Simulation summary

| crystal | space group | method | result |
|---|---|---|---|
| CsScSn2F8 | P-1 | r2SCAN meta-GGA | number of 5p electrons per tin atom in filled states 0.9; normalized first moment of the occupied Sn 5p projected density of states about the VBM -3.48 eV; number of 2p electrons per fluorine atom in filled states 5.6; normalized first moment of the occupied F 2p projected density of states about the VBM -3.98 eV |
| RbNaZnBr4 | P21/m | r2SCAN+rVV10 | hole effective mass along b 0.54 m_e; hole effective mass at 8° from the a* axis 11 m_e; hole effective mass at 8° from the c axis 26 m_e |